Q: What does hybrid DFT (HSE06) give for ordered ZnTe0.875S0.125 [F-43m]?
A: The ΔHf is -0.63 eV/atom.

Q: What does r2SCAN+D4 give for AgHg2InS4 [Cm] (remark: doubtful: it includes the strain energy of another functional's geometry)?
A: The ΔHf is -0.40 eV/atom.

Task: estimate the r2SCAN+U+rVV10 result for CsNiI3 [P63/mmc].
Answer: ΔHf -0.89 eV/atom

Q: What does DFT (r2SCAN) give for Ti4AuIn3 [P4/mmm]?
A: The ΔHf is -0.31 eV/atom.

Task: estimate the r2SCAN+SOC result for Cu6SnWSe7S [R3m].
Answer: ΔHf -0.38 eV/atom

Q: What does r2SCAN+rVV10 give for Zn4InP5 [Pnma]?
A: The ΔHf is -0.25 eV/atom.

Task: estimate the DFT (r2SCAN) result for RbCuH2 [Fddd].
Answer: ΔHf -0.19 eV/atom

Q: What does DFT (r2SCAN) give for MgGa2SiN4 [I-42m]?
A: The ΔHf is -0.98 eV/atom.